With GGA-PBEsol, we obtain for tetragonal CoNi4Rh4 (I4/mmm, tetragonal) (remark: doubtful) a magnetic moment of 0.00 μB/formula unit.
With r2SCAN+rVV10, we obtain for rhombohedral Cu2HfTe4 (R-3m, rhombohedral) a net moment of 0.00 μB/formula unit.
With DFT-LDA, we obtain for tetragonal MoTa5 (P4/mmm, tetragonal) a net moment per formula unit of 0.00 μB.
With GGA-PBEsol, we obtain for tetragonal Cu4Ni3 (I4/mmm, tetragonal) a magnetic moment of 0.77 μB per formula unit.
With GGA-PBEsol, we obtain for SmLa (P4/mmm) (remark: another spin order may be lower) a net moment of 6.41 μB/formula unit.
Calculations on tetragonal Cd2F7U (I4/mmm, tetragonal) with r²SCAN yield a total magnetic moment per formula unit of 0.00 μB.
With r²SCAN, we obtain for orthorhombic Ni2Sc3Y3 (Pmc21, orthorhombic) (remark: the magnetic order is undecided) a total magnetic moment of 0.68 μB per formula unit.
Calculations on rhombohedral AlBi2FeO6 (R3, rhombohedral) with GGA-PBEsol (remark: not the ground state) yield a total magnetic moment of 5.0 μB per formula unit.